Calculated properties

formula	symmetry	theory	remark	result
MgMo2Ni2Rh	I4mm	PBEsol	-	unit cell volume (24 atoms) 323.4 Å³; volume per atom 13.47 Å³
NbTa₃Cu₂Sb₆	Fmm2	PET-OMAD-S (machine-learned potential)	-	volume of the conventional unit cell 923.6 Å³; number of formula units Z 4
ZnHgTe₂	I-42d	r²SCAN	-	volume of the unit cell 507.4 Å³; number of formula units Z 4
Ga₄AlP₄Sb	Cm	PET-MAD-S 1.6 (machine-learned potential)	-	volume of the conventional unit cell 435.5 Å³; number of formula units Z 2; volume per atom 21.78 Å³
titanium orthosilicate	Pmc2₁	PBEsol	-	volume of the conventional unit cell 224.7 Å³; number of atoms in the cell 12
RuCu	P-6m2	optB88-vdW	-	cell volume V (2 atoms) 26.74 Å³; volume per atom 13.37 Å³
AlCu₃Ni₂	Pm	PBE	-	unit-cell volume 144.4 Å³; number of atoms in the cell 12; volume per atom 12.04 Å³
TiSi₂C₃	Pmm2	r²SCAN	-	conventional cell volume 135.1 Å³; number of atoms in the cell 12; volume per atom 11.25 Å³
NbK₃O₄	I-42m	r²SCAN	-	unit cell volume (16 atoms) 318.6 Å³
Zn₁₇RuScLa₁₇Si₁₈	Cm	r²SCAN	-	unit cell volume 2414 Å³; number of formula units Z 2
In₈PdCa₂	P4/mmm	r²SCAN	-	volume of the unit cell 268.6 Å³; number of formula units Z 1
Au₄SSe	Amm2	PBE	doubtful	unit cell volume (12 atoms) 310.0 Å³